First-principles data

Task: estimate the PET-OMAD-S (machine-learned potential) result for intermetallic RhPtPb4 (space group I422).
Answer: cell volume V (Z = 2) 268.8 Å³ and volume per atom 22.40 Å³

Q: What does r²SCAN give for BaAl2AgSi (barium aluminum silver silicide) (space group I4mm)?
A: The cell volume V (10 atoms) is 222.4 Å³.

Q: What does HSE06 give for intermetallic Pd4AuSn (space group C2)?
A: The cell volume V is 193.2 Å³ and the number of formula units Z is 2.

Task: estimate the PBE result for intermetallic LiBa2Pt2 (space group Immm).
Answer: cell volume V (Z = 2) 263.4 Å³ and volume per atom 26.34 Å³

Q: What does PBEsol give for In5AlN6 (indium aluminum nitride) (space group Cm)?
A: The cell volume V (24 atoms) is 349.4 Å³ and the volume per atom is 14.56 Å³.

Task: estimate the r²SCAN result for intermetallic Ta6NiRu5 (space group Immm).
Answer: cell volume V (24 atoms) 372.0 Å³

Q: What does r²SCAN give for HfMnGe (hafnium manganese germanide) (space group P-62m)?
A: The cell volume V is 148.9 Å³, the number of atoms in the cell is 9 and the volume per atom is 16.54 Å³.

Q: What does r²SCAN give for intermetallic Nb2V3Ga (space group Amm2)?
A: The cell volume V is 365.3 Å³ and the number of atoms in the cell is 24.

Task: estimate the r²SCAN+U result for LiHgVO4 (space group Imma).
Answer: cell volume V (28 atoms) 343.3 Å³

Q: What does SevenNet-l3i5 (machine-learned potential) give for AgSbO2 (space group R-3m)?
A: The cell volume V (hexagonal axes) is 191.1 Å³, the number of formula units Z is 3 and the volume per atom is 15.92 Å³.

Task: estimate the PET-OMat-S (machine-learned potential) result for intermetallic Ti2Cu3Al (space group Cmmm).
Answer: cell volume V (12 atoms) 169.5 Å³

Q: What does r²SCAN give for KAgCl2 (potassium silver chloride) (space group P-3m1)?
A: The cell volume V (4 atoms) is 102.2 Å³.

Task: estimate the PBEsol result for VB (vanadium boride) (space group Fm-3m).
Answer: cell volume V (8 atoms) 76.86 Å³

Q: What does PET-OMat-S (machine-learned potential) give for MgCdSn2O4 (magnesium cadmium tin oxide) (space group Cmmm)?
A: The cell volume V is 231.6 Å³ and the number of atoms in the cell is 16.

Q: What does PBE give for vacancy-ordered double perovskite Rb2PdI6?
A: The cell volume V (Z = 4) is 1495 Å³ and the volume per atom is 41.52 Å³.

Q: What does PBEsol+U give for ErOs2 (space group Fd-3m)?
A: The cell volume V is 415.5 Å³, the number of atoms in the cell is 24 and the volume per atom is 17.31 Å³.

Q: What does r²SCAN give for Sr3LaScN4 (strontium lanthanum scandium nitride) (space group P-1)?
A: The cell volume V is 350.8 Å³, the number of formula units Z is 2 and the volume per atom is 19.49 Å³.

Task: estimate the AM05 result for spinel CdAl2O4 (space group Fd-3m).
Answer: cell volume V 597.2 Å³ and number of formula units Z 8

Q: What does r²SCAN+D4 give for cubic BaF2 (space group Fm-3m)?
A: The cell volume V is 236.4 Å³, the number of atoms in the cell is 12 and the volume per atom is 19.70 Å³.

Q: What does r²SCAN+rVV10 give for Rh2Sn3S3 (space group R-3)?
A: The cell volume V (hexagonal axes, Z = 12) is 1980 Å³ and the volume per atom is 20.62 Å³.

Task: estimate the SG4 result for AlO (aluminum oxide) (space group Imm2).
Answer: cell volume V 116.9 Å³, number of formula units Z 4 and volume per atom 14.61 Å³

Q: What does HSEsol give for intermetallic Zr2Co (space group I4/mcm)?
A: The cell volume V is 223.7 Å³, the number of atoms in the cell is 12 and the volume per atom is 18.64 Å³.

Task: estimate the r²SCAN result for Gd2SiO5 (space group P21/c).
Answer: cell volume V 414.4 Å³ and number of formula units Z 4

Q: What does r²SCAN give for TiO2-OI?
A: The cell volume V is 230.2 Å³ and the number of atoms in the cell is 24.